tetragonal vanadium pentoxide (I4/mmm) was studied in GGA-PBE, where its unit cell volume equals 218.6 Å³, its number of formula units Z equals 2 and its volume per atom equals 15.62 Å³.